Computed values

1. barium lutetium iron oxide (Ba2LuFeO6) (space group Fm-3m, cubic): r2SCAN-L (remark: not the ground state) net moment 3.0 μB/formula unit
2. ScOI (space group C2/m, monoclinic): HSE06 net moment 0.00 μB/formula unit
3. Y2CaGe4O12 (space group Cmme, orthorhombic): r²SCAN net moment 0.00 μB/formula unit
4. gallium chromium selenide (GaCrSe3) (space group C2/m, monoclinic): PBE net moment 0.00 μB/formula unit
5. gallium aluminum selenide (GaAlSe3) (space group R3m, rhombohedral): r2SCAN+rVV10 net moment 0.00 μB/formula unit
6. vanadium nickel sulfide (V3NiS6) (space group R-3, rhombohedral): LDA (remark: another spin order may be lower) net moment 2.65 μB/formula unit
7. intermetallic Sc2ZrCo3 (space group P4/mmm, tetragonal): LDA net moment 0.00 μB/formula unit
8. stumpflite (PtSb): r²SCAN net moment 0.00 μB/formula unit
9. Y3Fe5O12 (space group Ia-3d): HSEsol net moment 5.0 μB/formula unit
10. La4Ge2Bi (space group I-42d): r²SCAN net moment 0.72 μB/formula unit
11. CsCuHfSe3 (space group Cmcm): HSE06 net moment 0.00 μB/formula unit
12. intermetallic Zr2NbCuZn2 (space group P4/mmm, tetragonal): PBE net moment 0.00 μB/formula unit
13. indium niobium tungsten nitride (InNbWN4) (space group Pmma, orthorhombic): r²SCAN (remark: the magnetic order is undecided) net moment 0.00 μB/formula unit
14. intermetallic VNi5Rh6 (space group Immm, orthorhombic): r²SCAN net moment 7.06 μB/formula unit
15. strontium copper arsenide (SrCu2As4) (space group I4/mmm, tetragonal): HSEsol net moment 0.00 μB/formula unit
16. kamiokite (Mo3Fe2O8): vdW-DF2 net moment 0.31 μB/formula unit